Calculations on Th3Sb4 in I-43d with r²SCAN+rVV10 yield a magnetic moment of 0.00 μB/atom.
With r²SCAN+U, we obtain for LiMn2O3 in P1 a largest atomic moment of 4.13 μB, a magnetisation of 0.00 T and a lead of parallel spins over the best other order of -44 meV per magnetic atom.